DFT-HSE06 run on amorphous Al3NO3, interstitial H atom (remark: this method failed its lab check in oxides; a learned potential made the glass) finished: standard deviation over sites of the transition level above valence band (+1/-1) = 0.46 eV